Compound  System  Functional  Lowest q = 0 optical phonon frequency ν_opt (minus sign if imaginary) [1/cm]
rock-salt NbC  [110] axis strained uniaxially by -1.2%  PET-OMAD-S (machine-learned potential)  516.5